Simulation summary

According to HSE06 hybrid DFT, C1 N2 O3 Y6 [C2/m] has a calculated E_g of 0.0 eV.